příbramite (CuSbSe2) (space group Pnma), interstitial Se; r2SCAN+rVV10 with HSE06 band edges; PL band width W(300 K) for electron capture by the +1 state: 0.19 eV
Ta4Co5As5 (space group I-4), P on As's site, site 8g at 0.09 0.21 0.75; r2SCAN with HSE06 band edges; PL band width W(300 K) for electron capture by the +1 state: 0.32 eV
YSc3Se6 (space group P21/m), interstitial Se; r2SCAN with HSE06 band edges (remark: further charges may be stable); PL band width W(300 K) for electron capture by the +2 state: 0.33 eV
Li2Mg2P3O9N (space group P2_13), O-site C, site 12b, x/a = -0.01, y/b = 0.63, z/c = 0.1; r2SCAN with HSE06 band edges; photoluminescence linewidth at 300 K for recombination of a valence-band hole with the defect in charge state -1: 0.85 eV
orthorhombic Sc2W3O12, interstitial Sc; r2SCAN with HSE06 band edges (remark: further charges may be stable); photoluminescence linewidth at 300 K for recombination of a valence-band hole with the defect in charge state +2: 0.81 eV
In2TeSe4 (space group I4/m), Se on In's site; r2SCAN+rVV10 with HSE06 band edges (remark: further charges may be stable); PL band width W(300 K) for electron capture by the 0 state: 0.32 eV
Na5Pr4Si4O16F (space group I-4), Si-site Al; r2SCAN with HSE06 band edges; PL band width W(300 K) for electron capture by the 0 state: 0.67 eV
C-type Dy2O3, O monovacancy; r2SCAN with HSE06 band edges; photoluminescence linewidth at 300 K for recombination of a valence-band hole with the defect in charge state +1: 0.60 eV
Ba2GeSb4S10 (space group P42/mbc), Fe on Sb's site, site 8h at 0.04 0.84 0; r2SCAN+rVV10 with HSE06 band edges; photoluminescence linewidth at 300 K for recombination of a valence-band hole with the defect in charge state -1: 0.35 eV
wurtzite-stannite Cu2CdSnS4, Sn-site Sb; r2SCAN with HSE06 band edges; photoluminescence linewidth at 300 K for recombination of a valence-band hole with the defect in charge state 0: 0.25 eV
Sr3AlAs3 (space group Cmce), Sr monovacancy, on the 8f position with (x, y, z) = (0, 0.17, 0.15); r2SCAN+rVV10 with HSE06 band edges (remark: further charges may be stable); PL band width W(300 K) for electron capture by the -1 state: 0.30 eV
α-Mg2V2O7 (space group P21/c), V vacancy, site 4e at 0.36 0.74 0.03; r2SCAN with HSE06 band edges (remark: further charges may be stable); photoluminescence linewidth at 300 K for recombination of a valence-band hole with the defect in charge state -1: 0.75 eV
Ca3AlN3 (space group P2_1/c), N-site C, Wyckoff 4e, x = 0.26, y = 0.62, z = 0.53; r2SCAN with HSE06 band edges; PL band width W(300 K) for electron capture by the 0 state: 0.47 eV
ScVTe2O8 (space group P2_1/c), Sc-site Zr; r2SCAN+rVV10 with HSE06 band edges (remark: further charges may be stable); photoluminescence linewidth at 300 K for recombination of a valence-band hole with the defect in charge state 0: 0.67 eV
CaY2ZrO6 (space group R3), Ca-on-Y antisite defect, 3a (0, 0, 0.72); r2SCAN with HSE06 band edges; PL band width W(300 K) for electron capture by the 0 state: 0.63 eV
YAP (YAlO3), O-site F, on the 8d position, fractional coordinates 0.21, 0.54, 0.71; r2SCAN with HSE06 band edges; photoluminescence linewidth at 300 K for recombination of a valence-band hole with the defect in charge state 0: 0.67 eV
Sr3CaHf4O12 (space group Pm), Sr monovacancy, site 1b, x/a = 0.5, y/b = 0.5, z/c = 0.44; r2SCAN with HSE06 band edges; PL band width W(300 K) for electron capture by the -1 state: 0.67 eV
Ca2BiO2(AsO4) (space group Cmc21), O vacancy, site 8b at 0.15 0.5 0.75; r2SCAN with HSE06 band edges (remark: further charges may be stable); photoluminescence linewidth at 300 K for recombination of a valence-band hole with the defect in charge state 0: 0.57 eV
Ca3Ga2P4 (space group C2/c), Ga-on-Ca antisite defect, Wyckoff 4e, x = 0, y = 0.1, z = 0.25; r2SCAN with HSE06 band edges (remark: further charges may be stable); PL band width W(300 K) for electron capture by the 0 state: 0.32 eV
Sr2TiO(PO4)2 (space group Cc), O-site N, 4a (0.38, 0.13, 0.29); r2SCAN with HSE06 band edges; PL band width W(300 K) for electron capture by the 0 state: 0.81 eV
Ge(TeO3)2 (space group P2_1/c), interstitial Te; r2SCAN with HSE06 band edges (remark: further charges may be stable); PL band width W(300 K) for electron capture by the +1 state: 0.48 eV
ZnAs (space group Pbca), As vacancy; r2SCAN with HSE06 band edges; PL band width W(300 K) for electron capture by the -2 state: 0.22 eV
BaWO4 (space group P2_1/c), W-site Nb, Wyckoff 4e, x = 0.01, y = 0.16, z = 0.42; r2SCAN with HSE06 band edges (remark: further charges may be stable); PL band width W(300 K) for electron capture by the 0 state: 0.77 eV
Ba4B2ON4 (space group Cmce), Eu on Ba's site, site 8f at 0 0.19 0.31; r2SCAN with HSE06 band edges (remark: further charges may be stable); PL band width W(300 K) for electron capture by the +1 state: 0.53 eV
TiSn3O8 (space group Immm), interstitial H atom; DD-RSH-CAM (remark: further charges may be stable); photoluminescence linewidth at 300 K for recombination of a valence-band hole with the defect in charge state 0: 0.74 eV
HfO2 (space group Pca2_1), Hf-site Si; HSE06 hybrid DFT; photoluminescence linewidth at 300 K for recombination of a valence-band hole with the defect in charge state -1: 0.91 eV
Tb3WO6(BO3) (space group P6_3), Tb-site Ce; r2SCAN with HSE06 band edges (remark: further charges may be stable); photoluminescence linewidth at 300 K for recombination of a valence-band hole with the defect in charge state 0: 0.57 eV
Dy2OS2 (space group P2_1/c), S-site N, Wyckoff 4e, x = 0.42, y = 0.22, z = 0.47; r2SCAN with HSE06 band edges; PL band width W(300 K) for electron capture by the 0 state: 0.59 eV
parascandolaite (KMgF3), Mg-on-K antisite defect; r2SCAN with HSE06 band edges; photoluminescence linewidth at 300 K for recombination of a valence-band hole with the defect in charge state 0: 0.80 eV
Cu2MgSiSe4 (space group Pmn2_1), Si-site P; r2SCAN with HSE06 band edges; photoluminescence linewidth at 300 K for recombination of a valence-band hole with the defect in charge state 0: 0.27 eV
PdSe2O5 (space group C2/c), Pd-site Er; r2SCAN+rVV10 with HSE06 band edges (remark: further charges may be stable); photoluminescence linewidth at 300 K for recombination of a valence-band hole with the defect in charge state 0: 0.49 eV
Cu4Zr7S16 (space group R3m), P on S's site, site 9b at 0.17 0.83 0.26; r2SCAN with HSE06 band edges; photoluminescence linewidth at 300 K for recombination of a valence-band hole with the defect in charge state -1: 0.27 eV